1. Sr3Fe2O5 (space group Immm): r²SCAN+U ΔE to next VB (same spin) 0.00 eV
2. ZnMo2O4 (space group P-1): r²SCAN+U ΔE to next VB (same spin) 0.05 eV
3. Tl3Sc2CrSe6 (space group C2/m): r²SCAN+rVV10 ΔE to next VB (same spin) 0.88 eV
4. UON (space group Pnma): DFT-r2SCAN ΔE to next VB (same spin) 0.04 eV
5. MgPtCm2O6 (space group P21/c): DFT-r2SCAN ΔE to next VB (same spin) 0.00 eV
6. NaCeIn2Br6 (space group R3): r²SCAN+U ΔE to next VB (same spin) 0.46 eV, absolute energy difference between the majority- and minority-spin VBMs 0.46 eV
7. Fe8SiO12 (space group P2_1/m): r²SCAN+U ΔE to next VB (same spin) 0.00 eV
8. Cd2MnNbO6 (space group C2/m): r²SCAN+U ΔE to next VB (same spin) 0.95 eV
9. SrLaMgRuO6 (space group Pc): DFT-r2SCAN ΔE to next VB (same spin) 0.00 eV
10. BaYb2Si3O10 (space group P2_1/m): DFT-r2SCAN ΔE to next VB (same spin) 0.01 eV
11. Rb3Sc2NpTe6 (space group C2/m): r²SCAN+rVV10 ΔE to next VB (same spin) 0.18 eV
12. Fr2EuP2O7 (space group C2/c): DFT-r2SCAN ΔE to next VB (same spin) 0.00 eV
13. Ba3MnPu2O9 (space group P-3m1): r²SCAN+U ΔE to next VB (same spin) 0.00 eV
14. Gd3CI3 (space group P21/m): r²SCAN+rVV10 ΔE to next VB (same spin) 0.28 eV
15. KOsCl2F6 (space group Pmmn): r²SCAN+rVV10 ΔE to next VB (same spin) 0.00 eV
16. ZnScCrS4 (space group Imma): DFT-r2SCAN ΔE to next VB (same spin) 0.01 eV
17. Rb3TeF8 (space group I-42m): DFT-r2SCAN ΔE to next VB (same spin) 2.16 eV
18. Na2CrZr2Se6 (space group C2/m): DFT-r2SCAN ΔE to next VB (same spin) 1.16 eV
19. C22H28CuN2O10 (space group P-1): r²SCAN+rVV10 ΔE to next VB (same spin) 0.41 eV, absolute energy difference between the majority- and minority-spin VBMs 0.08 eV
20. α-cobalt(II) iodide (space group P-3m1): r²SCAN+U+rVV10 ΔE to next VB (same spin) 0.00 eV
21. LiCe5S8 (space group I-4): DFT-r2SCAN ΔE to next VB (same spin) 0.00 eV, absolute energy difference between the majority- and minority-spin VBMs 1.44 eV
22. FrFeF6 (space group R-3m): r²SCAN+U ΔE to next VB (same spin) 0.01 eV
23. Sr2CuRuO6 (space group Cm): DFT-r2SCAN ΔE to next VB (same spin) 0.05 eV
24. GdAmV2O8 (space group I-4m2): DFT-r2SCAN ΔE to next VB (same spin) 0.09 eV
25. MgV2O4 (space group C2/c): r²SCAN+U ΔE to next VB (same spin) 0.09 eV
26. BaIrCl6 (space group C2/c): r²SCAN+rVV10 ΔE to next VB (same spin) 0.00 eV